B2 MnNi (space group Pm-3m), dilute Y solute by r²SCAN (remark: it replaces Mn; with a chemical potential of -0.47 eV for the replaced atom) -> heat of solution ΔH_sol from the pure element 0.73 eV